| Crystal | Symmetry | Theory | Remark | Magnetic moment [μB/formula unit] |
|---|---|---|---|---|
| Ti₃Sr₄GeO₁₂ | P4/m, No. 83 | HSEsol | - | 0.00 |
| TlNbSe3 | P212121 | r²SCAN+rVV10 | - | 0.00 |
| potassium titanium oxide (K₂Ti₃O₆) | P2₁/m, No. 11 | r2SCAN | - | 0.00 |
| chromium iron carbide (CrFe₂C) | Pnma, No. 62 | r2SCAN | - | 1.99 |
| platinum germanide (Pt₄Ge) | I4₁/amd, No. 141 | r2SCAN | - | 0.00 |
| calcium nickel oxide (CaNi₄O₈) | R3̄m, No. 166 | r²SCAN+U | - | 0.00 |
| defect chalcopyrite In₂HgTe₄ | - | r²SCAN+rVV10 | - | 0.00 |
| EuB3O6 | C2/c | r2SCAN | the magnetic order is undecided | 6.0 |
| hafnium titanium nitride (Hf₄TiN₄) | I4/m, No. 87 | r²SCAN+rVV10 | the magnetic order is undecided | 0.30 |
| scandium zirconium nitride (Sc₅ZrN₄) | C2/m, No. 12 | r2SCAN | - | 0.00 |
| vanadium nickel silicide (V₃Ni₂Si) | Fd3̄m, No. 227 | PBEsol | - | 0.00 |
| MoMn3Ge4 | R3 | RPBE | another spin order may be lower | 6.36 |
| niobium antimonide (Nb₅Sb₄) | I4/m, No. 87 | r2SCAN | - | 0.00 |
| lanthanum titanium tin oxide (La₄Ti₂SnO₁₂) | R3̄, No. 148 | r2SCAN | - | 0.00 |
| In2TeS4 | I4/m | HSE06+D3 | - | 0.00 |
| VAuGa | P21/m | r2SCAN | - | 0.00 |
| Hg₂CuPCl₂ | I4̄2d, No. 122 | HSE06 | - | 0.00 |
| Sr-Pt-Zn compound Sr₃Pt₂Zn | Pnma, No. 62 | PBEsol | - | 0.00 |
| cobalt rhodium oxide (CoRhO₄) | Fdd2, No. 43 | r2SCAN | - | 1.93 |
| silver mercury aluminum selenide (AgHg₂AlSe₄) | I4̄, No. 82 | r²SCAN+rVV10 | - | 0.00 |
| BeGeN2 | Pm | HSE06 | - | 0.00 |
| silver cadmium iodide (Ag₂CdI₄) | I4̄2m, No. 121 | r²SCAN+rVV10 | - | 0.00 |
| potassium copper fluoride (KCu₃F₆) | P1, No. 1 | r2SCAN | - | 2.0 |
| PtBi₂₄Sb₇S₄₈ | P1, No. 1 | r²SCAN+rVV10 | the magnetic order is undecided | 1.00 |
| barium zinc antimonide (BaZn₂Sb₂) | Pnma, No. 62 | HSEsol | - | 0.00 |
| Cu2MnTiS2Se2 | Fmm2 | r²SCANh | not the ground state | 5.00 |
| Ru2Pd3Sb5 | P21/m | r²SCAN+rVV10 | - | 0.00 |
| yttrium bismuth oxide (Y₃Bi₁₃O₂₄) | R3, No. 146 | r2SCAN | - | 0.00 |
| tin chloride (SnCl₃) | P312, No. 149 | r²SCAN+rVV10 | - | 0.00 |
| Ca3Cu12PdSn16O48 | Fmm2 | HSE06 | the magnetic order is undecided | 8.0 |
| MgAgKSiO₄ | Pc, No. 7 | r2SCAN | - | 0.00 |
| HgCuSBr | Pbam, No. 55 | r2SCAN | - | 0.00 |